Computed values

Compound, Space group, Theory, Result
Hg₃S₂Se, P-3m1, PBEsol, unit-cell volume (6 atoms) 126.5 Å³
Ac5Sb4F3, P-1, r2SCAN, unit-cell volume (Z = 2) 752.4 Å³; volume per atom 31.35 Å³